DFT results

We ran PBE on Y4Cr6Pt7 (R-3m) and found that its cell volume (hexagonal axes, Z = 3) is 925.1 Å³.